First-principles data

HgMg5O6 (P-6m2, #187) was studied in r2SCAN (remark: doubtful: the gap is so narrow that the bands may be inverted), where its CBM effective mass equals 0.17 m_e.